Task: estimate the r2SCAN+rVV10 result for Al4SnTe7 (space group Pmn21).
Answer: volume of the unit cell (24 atoms) 814.1 Å³

Q: What does DFT (r2SCAN) give for monoclinic Sc5MoN6 (space group C2/m)?
A: The unit-cell volume (Z = 2) is 265.7 Å³.

Q: What does DFT (r2SCAN) give for monoclinic Ta2V2AlSn (space group C2/m)?
A: The unit-cell volume is 196.1 Å³ and the number of atoms in the cell is 12.

Task: estimate the r2SCAN+U result for triclinic Y7TiGeW7O32 (space group P1).
Answer: conventional cell volume 598.1 Å³ and number of formula units Z 1